First-principles data

TlMnO3 [P-1] | r²SCAN+U | magnetic moment: 0.80 μ_B/atom
CuGeLu [P63mc] | DFT-r2SCAN | magnetic moment: 0.00 μ_B/atom
RbYO2 [R-3m] | r²SCAN+rVV10 | magnetic moment: 0.00 μ_B/atom
GeIKO6 [P312] | DFT-r2SCAN | magnetic moment: 0.00 μ_B/atom